First-principles data

At the r2SCAN+rVV10 level, L10 TiGa shows a cell volume V of 30.58 Å³ and a number of atoms in the cell of 2.
At the PBEsol+D3(BJ) level, KBiS2 (space group R3m) shows a volume of the conventional unit cell (hexagonal axes) of 306.7 Å³ and a number of atoms in the cell of 12.
At the PET-MAD-S 1.6 (machine-learned potential) level, monoclinic B3As2Sb (space group Cm) shows a conventional cell volume of 362.7 Å³ and a number of formula units Z of 4.
According to PET-OMat-S+D3(BJ) (machine-learned potential), monoclinic C6H2F4 (space group P2_1/c) (remark: doubtful: it relaxed to a cell whose proportions differ from the given one's by over 8%) has a unit cell volume (Z = 2) of 280.6 Å³ and a volume per atom of 11.69 Å³.